First-principles data

1. LuVSe4 [I41/amd]: DFT-PBEsol lowest optical phonon at the zone centre (negative if imaginary) -34.22 cm⁻¹